DFT results

Task: estimate the DFT-r2SCAN result for RaPbGe (space group Pnma).
Answer: cell volume (Z = 8) 890.4 Å³

Task: estimate the optB88-vdW result for Pb2SSe (space group R-3m).
Answer: cell volume (hexagonal axes) 348.8 Å³ and number of formula units Z 3

Q: What does PET-OMAD-S (machine-learned potential) give for HfSnO4 (space group P-421m)?
A: The cell volume is 147.6 Å³ and the number of formula units Z is 2.

Q: What does r2SCAN+U+rVV10 give for MnInF3 (space group P-1)?
A: The cell volume (10 atoms) is 160.6 Å³ and the volume per atom is 16.06 Å³.

Task: estimate the DFT-r2SCAN result for cubic Mg3P2.
Answer: cell volume (80 atoms) 1733 Å³ and volume per atom 21.66 Å³

Task: estimate the DFT-r2SCAN result for Pt4Be3 (space group I4/mmm).
Answer: cell volume (14 atoms) 166.7 Å³

Q: What does DFT-HSE06 give for MgMnF4 (space group C2/c)?
A: The cell volume is 278.4 Å³ and the number of atoms in the cell is 24.

Task: estimate the DFT-HSE06 result for BaBi2 (space group P21/m).
Answer: cell volume 227.4 Å³, number of formula units Z 2 and volume per atom 37.89 Å³

Q: What does DFT-PBEsol give for KLiNb2O6 (space group R3m)?
A: The cell volume (hexagonal axes) is 378.4 Å³, the number of formula units Z is 3 and the volume per atom is 12.61 Å³.

Task: estimate the MACE-MPA-0 (machine-learned potential) result for BaMg6Ag4 (space group P-6m2).
Answer: cell volume 255.9 Å³ and number of atoms in the cell 11

Q: What does DFT-PBE give for La2MnCoGa2 (space group P4/nmm)?
A: The cell volume is 265.0 Å³ and the number of atoms in the cell is 12.

Q: What does DFT-HSE06 give for Cu2MgSiS4 (space group I-4)?
A: The cell volume is 303.8 Å³ and the number of formula units Z is 2.

Task: estimate the DFT-r2SCAN result for LaIrGa2 (space group Cmcm).
Answer: cell volume (16 atoms) 334.7 Å³ and volume per atom 20.92 Å³

Task: estimate the MACE-MPA-0 (machine-learned potential) result for TaZr4Ti3Si8 (space group Pm).
Answer: cell volume 260.9 Å³ and number of formula units Z 1

Task: estimate the DFT-r2SCAN result for CsAg3S2 (space group C2/m).
Answer: cell volume 586.8 Å³ and number of atoms in the cell 24

Q: What does PET-MAD-S 1.6+D3(BJ) (machine-learned potential) give for NaCl-type CaS?
A: The cell volume (8 atoms) is 182.4 Å³.